DFT results

crystal, space group, method, result
V5Ge, Cmmm, AM05, volume of the unit cell 156.3 Å³; number of formula units Z 2; volume per atom 13.02 Å³
Pb2PtS6, "C2/m, No. 12", rev-vdW-DF2, conventional cell volume (Z = 2) 385.9 Å³; volume per atom 21.44 Å³
CoC4H2O4·3H2O, "P-1, No. 2", r²SCAN+U+rVV10, volume of the conventional unit cell (Z = 2) 364.4 Å³
GaP, R-3m, LDA, conventional cell volume (hexagonal axes) 236.2 Å³; number of formula units Z 6; volume per atom 19.69 Å³
ZrTaCoNi3, "R3m, No. 160", PBEsol, "conventional cell volume (hexagonal axes, 18 atoms) 232.2 Å³; volume per atom 12.90 Å³"
rock-salt RbCl, Fm-3m, PBEsol, volume of the conventional unit cell (Z = 4) 280.2 Å³; volume per atom 35.02 Å³
AlNbO4, Cmc21, MACE-MPA-0 (machine-learned potential), unit cell volume (Z = 4) 299.5 Å³
La2Ni15Cu2, "R-3m, No. 166", r²SCAN, "unit cell volume (hexagonal axes, Z = 3) 731.9 Å³"
MnNiN2, I-42d, MACE-MPA-0 (machine-learned potential), unit-cell volume 158.8 Å³; number of atoms in the cell 16
HgN3 (mercurous azide), "P2_1/c, No. 14", r²SCAN+D3(BJ), cell volume V 258.0 Å³; number of formula units Z 4; volume per atom 16.12 Å³
InBiSeTe2, "R3m, No. 160", LDA, volume of the conventional unit cell (hexagonal axes) 432.7 Å³; number of formula units Z 3
HfWO4, "P2_1, No. 4", LDA, unit-cell volume 126.3 Å³; number of atoms in the cell 12; volume per atom 10.52 Å³
Cd2HgSeTe2, Cmc21, Stillinger-Weber (force field), cell volume V (Z = 4) 762.8 Å³
Zn3Al, I4/mmm, r²SCAN, unit cell volume 119.0 Å³; number of formula units Z 2
Ni3Cu4, "C2/m, No. 12", PET-OMat-S (machine-learned potential), volume of the unit cell 161.4 Å³; number of formula units Z 2
GaGeSbO6, "P4_2nm, No. 102", r²SCAN+U, conventional cell volume 184.3 Å³; number of atoms in the cell 18